Calculated properties

Formula & Symmetry & System & experiment & Theory & Remark & Result \\
\hline
cubic BaGeF$_6$ & Fm$\bar{3}$m & - & BaGeF6 (R-3m): density 4.56 g/cm³ & DFT (r2SCAN) & - & ΔE$_{hull}$ 81 meV atom⁻¹; cohesive energy 4.69 eV atom⁻¹; density ρ 3.18 g/cm³ \\
SrAgScSe3 & P21/m & - & - & r2SCAN + SOC & The undoped crystal's own electrons and holes change the coefficient by 10 μV/K or more up to 10¹⁸ per cm³ at 900 K, and the second set's often at heavier doping and lower temperature too. Those values hang on the gap, and on giving electrons and holes the same relaxation time. r2SCAN usually makes a gap too narrow. HSE06 gives these bands a gap of 1.40 eV & σ/τ at zero doping and T = 600 K 0.00089 ×10¹⁸ per Ω m s; σ/τ at zero doping and T = 900 K 0.027 ×10¹⁸ per Ω m s \\
Mo2S3 & P21/m & - & - & revPBE+D3 & - & net spin moment 0.00 μB per atom \\
monoclinic ordered Bi$_2$Te$_2$Se$_{0.5}$S$_{0.5}$ & P2/m & -2.25% uniaxial strain along [010], other dimensions held & - & PBEsol0 & - & calculated bandgap 1.38 eV \\
Mg14HfZr & Pm & - & - & DFT (r2SCAN) & - & C$_{46}$ 0.2 GPa \\
triclinic Np$_2$O$_5$Cl$_4$ & P$\bar{1}$ & - & - & r2SCAN shifted to the HSE06 gap + SOC & - & static refractive index n(0) 2.14; high-frequency dielectric constant 4.57; index of refraction at 589 nm 2.70; birefringence in the long-wavelength limit 0.320; Δn at 589 nm 1.160; absorption threshold for vertical transitions at α = 1 μm⁻¹ 1.97 eV \\
Bi3Se4Br & C2/m & at 300 K & - & r2SCAN+rVV10 & - & heat-carrier mean free path (median) 16 nm; median group speed of heat-conducting phonon modes 1.2 km s⁻¹; median phonon lifetime (heat-carrying modes) 12 ps \\
trigonal TiV$_3$Pb$_2$Ge$_2$ & P3m1 & - & - & DFT (LDA) & - & formation energy per atom 0.07 eV atom⁻¹ \\